Simulation summary

crystal & symmetry & theory & result \\
\hline
URuGe & Pnma & DFT (r2SCAN) & volume of the conventional unit cell (Z = 4) 225.6 Å³ \\
WSeTe & No. 164 & r²SCAN+D3(BJ) & volume of the conventional unit cell (Z = 4) 274.6 Å³; volume per atom 22.88 Å³ \\